Simulation summary

crystal  space group  method  remark  magnetic moment [μB/formula unit]
Rb2NaRuCl6  P-3m1  r2SCAN+rVV10  the magnetic order is undecided  0.00
CsZrRh5As2  P4/mmm  PBE  -  0.00
spinel CoRh2O4  -  r2SCAN  -  0.00
MgZnO2  R-3m  r2SCAN  -  0.00
Fe(SeO4)F  C2/c  r2SCAN+U  -  0.00
Ca2MgCo2  C2/m  HSE06  another spin order may be lower  3.19
Li6NI2Cl  I4/m  r2SCAN  -  0.00
Cu2MnPbS4  I-42m  PBEsol  another spin order may be lower  3.06
Y2AgAl3  Cm  r2SCAN  -  0.55
TiNbCo16  C2/m  r2SCAN  doubtful; another spin order may be lower  24.38
tapiolite-(Mn) (MnTa2O6)  -  PBE0  -  0.00
monoclinic ZnMoO4  -  r2SCAN+rVV10  -  0.00
Al(IO3)3  P63  r2SCAN  -  0.00
LiLu2RuO6  P21/c  LDA  other calculations of this phase find no net moment  2.97
CoNi3Cu2  Pmn21  PBEsol  another spin order may be lower  3.05
TiCo3Al2  P4/mmm  r2SCAN  another spin order may be lower  1.27